Simulation summary

| crystal | symmetry | functional | remark | net moment [μB/formula unit] |
|---|---|---|---|---|
| rutile vanadium dioxide | - | PBEsol | - | 0.99 |
| Mn5Co3 | Cmmm | r2SCAN | - | 13.99 |
| Ba₂CrNb₄O₉ | #47 | r2SCAN | - | 0.05 |
| pseudobrookite magnesium dititanate | - | r2SCAN | - | 0.00 |
| CsMn2GeI8 | C2/m | r²SCAN+U+rVV10 | - | 9.02 |
| CuZn₂GaTe₄ | #31 | r²SCAN+rVV10 | - | 0.00 |
| Mg₃Ni₄P₄ | #71 | r2SCAN | - | 0.00 |
| Na₆LiBa₂ | #12 | r²SCAN+rVV10 | the magnetic order is undecided | 0.55 |